Simulation summary

ScCo4Zn8 [I4/mmm] by r²SCAN with spin–orbit coupling => local orbital moment on Co for spin quantisation along the c axis 0.062 μB, Sc orbital moment for magnetization along the a axis 0.001 μB, Co orbital moment for magnetization along the a axis 0.068 μB
RuIr3Cu2B3 [Amm2] by r²SCAN => magnetization M 0.0 Bohr magnetons per atom